Calculated properties

Formula  Space group  Theory  Result
Sr₂Ga₂Al₂Te₅S₃  P1  PET-MAD-S 1.6 (machine-learned potential)  volume of the conventional unit cell (14 atoms) 419.5 Å³
cubic diamond (carbon)  -  PET-OMat-S (machine-learned potential)  volume of the conventional unit cell (8 atoms) 45.64 Å³
chromium disilicide (CrSi₂)  Fddd  DFT-r2SCAN  volume of the conventional unit cell 277.8 Å³; number of formula units Z 8
SrV₄O₁₀  P1̄  r2SCAN+U  volume of the conventional unit cell 385.5 Å³; number of formula units Z 2